Calculated properties

At the r²SCAN+U level, Ti₂TcO₆ (space group P4̄2₁m) shows a unit cell volume (18 atoms) of 192.1 Å³.
According to r²SCAN+rVV10, hexagonal BaTiO3 (space group P63/mmc) has a unit cell volume of 392.7 Å³, a number of atoms in the cell of 30 and a volume per atom of 13.09 Å³.
At the HSE06+D3(BJ) level, Ti4S5Te3 (space group P3m1) shows a unit cell volume of 247.9 Å³, a number of atoms in the cell of 12 and a volume per atom of 20.66 Å³.
At the PET-MAD-S 1.6 (machine-learned potential) level, Ge2Si5C (space group Amm2) shows a unit cell volume (Z = 2) of 289.6 Å³.
At the PET-OMAD-S+D3(BJ) (machine-learned potential) level, Zn4SeTe3 (space group Pmm2) shows a unit cell volume of 204.6 Å³, a number of atoms in the cell of 8 and a volume per atom of 25.57 Å³.
According to AM05, ThCr2Si2-type BaCu₂S₂ has a unit cell volume of 185.9 Å³ and a number of formula units Z of 2.
According to PET-OMAD-S+D3(BJ) (machine-learned potential), MgGeNP (space group P3m1) has a unit cell volume (Z = 1) of 64.88 Å³.
At the PET-MAD-S 1.6 (machine-learned potential) level, TaNbC2 (space group R-3m) shows a unit cell volume (hexagonal axes) of 134.6 Å³, a number of atoms in the cell of 12 and a volume per atom of 11.22 Å³.
According to r2SCAN meta-GGA, CuGaSTe (space group Cc) has a unit cell volume (16 atoms) of 361.8 Å³.
At the HSE06 hybrid DFT level, PdF₃ (space group R3̄c) (remark: doubtful: it relaxed to a cell whose proportions differ from the given one's by over 8%) shows a unit cell volume (hexagonal axes, Z = 6) of 353.0 Å³.
At the PET-OMat-S (machine-learned potential) level, Y₂CoNi₄Si₃ (space group P4̄m2) shows a unit cell volume (10 atoms) of 147.8 Å³ and a volume per atom of 14.78 Å³.
According to r2SCAN meta-GGA, FeSb₂ (space group Pnnm) has a unit cell volume of 126.3 Å³ and a number of formula units Z of 2.
According to DFT (PBE), WReO6 (space group P4/mmm) has a unit cell volume (8 atoms) of 111.0 Å³.
At the DFT (PBEsol) level, TaNbP₂ (space group P3m1) shows a unit cell volume of 74.91 Å³ and a number of atoms in the cell of 4.
According to DFT (PBEsol), SiO₂ (space group P6₂22) has a unit cell volume (Z = 3) of 124.7 Å³.
At the r²SCAN+U+rVV10 level, Rb₂AgFeCl₆ (space group Fm3̄m) shows a unit cell volume (40 atoms) of 1022 Å³ and a volume per atom of 25.55 Å³.
According to r2SCAN meta-GGA, BaAg2O2 (space group I41/amd) has a unit cell volume (Z = 4) of 370.8 Å³.
According to DFT (PBE), HfWO₅ (space group I4mm) has a unit cell volume of 274.1 Å³ and a number of formula units Z of 2.
At the r2SCAN meta-GGA level, YSc₂ZrSb₂ (space group I4mm) shows a unit cell volume (12 atoms) of 288.4 Å³.
According to PET-OMat-S (machine-learned potential), AuIn2 (space group Fm-3m) has a unit cell volume (Z = 4) of 293.6 Å³.
At the DFT (PBE) level, CaCdSn₂O₆ (space group R3) shows a unit cell volume (hexagonal axes, Z = 3) of 409.3 Å³.
At the BEEF-vdW level, Ta₃Cr₅ (space group P4/mmm) shows a unit cell volume (8 atoms) of 112.9 Å³.
According to r2SCAN meta-GGA, TbH₃ (space group Pmmn) has a unit cell volume (8 atoms) of 71.52 Å³ and a volume per atom of 8.940 Å³.
At the r2SCAN meta-GGA level, B2 MgPd shows a unit cell volume of 31.39 Å³ and a number of atoms in the cell of 2.